TiGeO₄ (I4₁md) by DFT-r2SCAN => density 5.14 g/cm³, energy above competing phases 49 meV/atom
IrPtSi₂ (Pmn2₁) by SevenNet-l3i5 (machine-learned potential) (remark: without LO-TO splitting) => highest zone-center phonon frequency 391 cm-1
Ni₄ZnB (Immm) by DFT-r2SCAN => unscreened plasma energy of free electrons 3.60 eV, least unscreened plasma energy over polarisations 3.21 eV, lowest plasmon 15.14 eV, plasmonic quality −ε1/ε2 at 633 nm 0.63, sunlight absorbed by an opaque piece 34 %, daylight through a 10 nm film 31 %
Mn₇Ni (I4/mmm) by MACE-MPA-0 (machine-learned potential) (remark: not the ground state) => lowest optical phonon at the zone centre (negative if imaginary) 92.14 cm⁻¹
Sr₃Ta₅O₁₅ (P4/mbm) by DFT-r2SCAN => volume 13.3 Å³/atom
NaAtO₂F₂ (Cmcm) by DFT-r2SCAN => energy above hull 0.0 meV/atom, density 5.38 g/cm³, formation energy with spin-orbit coupling -1.445 eV/atom
TaOBr3 (C2/m), at 300 K by r²SCAN+rVV10 => lattice thermal conductivity (a) 0.59 W/(m K), lattice thermal conductivity (b) 8.1 W/(m K), lattice thermal conductivity (c) 0.49 W/(m K)
Tl2C2O4 (P21/c) by DFT-r2SCAN => electron mass within layers 1.4 m_e, electron density of states mass 2.7 m_e, effective density of conduction states at 300 K 1.1e+20 per cm³, distance to the next conduction band 0.33 eV, hole mass 1.8 m_e, hole mass within layers 2.2 m_e
Zr₃IrPdIn₃ (P6̄) by SevenNet-l3i5 (machine-learned potential) => elastic constant C44 26.33 GPa, Poisson's ratio (Hill average) 0.389, longitudinal speed of sound in a polycrystal 4.044 km/s, transverse speed of sound in a polycrystal 1.724 km/s, elastic Debye temperature 210.5 K
Hf6CuSb2 (P-62m) by DFT-r2SCAN => unscreened plasma energy of free electrons 3.08 eV, least unscreened plasma energy over polarisations 1.61 eV, lowest plasmon 17.97 eV, sunlight absorbed by an opaque piece 47 %, daylight through a 10 nm film 24 %, width of hyperbolic range 0.00 eV
AgTeO₄ (P2₁/c) by PBEsol+U => highest polar longitudinal frequency 676 cm-1
Na₂NiSi₄O₁₀ (P1̄) by r²SCAN+U => elastic constant (C45) -5.8 GPa, elastic constant (C46) -0.8 GPa, elastic constant (C56) -2.3 GPa
LaCrSi (Pnma) by DFT-r2SCAN => elastic constant (C44) 60.7 GPa, elastic constant (C55) 45.2 GPa, elastic constant (C66) 54.0 GPa
RhBi₂ (P1̄) by r²SCAN+rVV10 => shear modulus 19.9 GPa, Young's modulus 52.4 GPa, Poisson ratio 0.32, density 11.3 g/cm³, hydrostatic bulk modulus 43.4 GPa, universal anisotropy index 4.4; vs experiment: RhBi2 (α, P21/c): density 11.86 g/cm³ (pycnometric)
TiMnGe (P-62m), Mn and Ti on each other's sites, charge: 0 by DFT-r2SCAN => energy to exchange two nearby atoms 1.32 eV
TaCrP (Pnma) by DFT-r2SCAN => highest mode slope 3.0 cm-1/GPa, highest mode Gruneisen parameter 1.66, least Gruneisen parameter of modes from 50 cm-1 1.24, bulk modulus 232 GPa